Calculated properties

Sr2Pt4SnBi3 (P-4m2)
functional: r2SCAN+rVV10
cell volume V (Z = 1): 246.9 Å³

KAg4Fe3F14 (R-3m)
functional: DFT (r2SCAN)
cell volume V (hexagonal axes): 949.7 Å³
number of atoms in the cell: 66

Ti2Ta5 (I4/mmm)
functional: DFT (PBEsol)
cell volume V (Z = 2): 242.9 Å³
volume per atom: 17.35 Å³

Ta3S2 (I4/mmm)
functional: r2SCAN+rVV10
cell volume V (10 atoms): 173.1 Å³

SnSi3CGe3 (Pm)
functional: GFN1-xTB (tight binding)
cell volume V (8 atoms): 167.9 Å³

Cu2Ga2TeS3 (C2)
functional: PET-MAD-S 1.6 (machine-learned potential)
cell volume V (16 atoms): 329.4 Å³

GeS2 (Pnnm)
functional: HISS
cell volume V (6 atoms): 132.9 Å³

melilite-type Ba2MnGe2O7
functional: r2SCAN+U
cell volume V (24 atoms): 401.8 Å³
volume per atom: 16.74 Å³

NbCo2Sb (Fm-3m)
functional: SCAN
cell volume V (16 atoms): 235.6 Å³

TaTi3Si4 (Pmmm)
functional: DFT (r2SCAN)
cell volume V (Z = 1): 118.4 Å³
volume per atom: 14.80 Å³

SrYMg4Pd2 (Amm2)
functional: hybrid DFT (HSE06)
cell volume V (Z = 2): 376.4 Å³

anti-ThCr2Si2-type La2BiO2
functional: MS-PBEl
cell volume V (10 atoms): 237.3 Å³

Ra2Al2O5 (Ima2)
functional: DFT (r2SCAN)
cell volume V: 525.2 Å³
number of atoms in the cell: 36

Rh3Pd5Zn6Te (Pmm2)
functional: DFT (r2SCAN)
cell volume V (Z = 1): 222.8 Å³

In (R-3m)
functional: BLYP
cell volume V (hexagonal axes): 1425 Å³
number of atoms in the cell: 36
volume per atom: 39.59 Å³

LiSnNO (Pca21)
functional: PBE+D3(BJ)
cell volume V (16 atoms): 210.2 Å³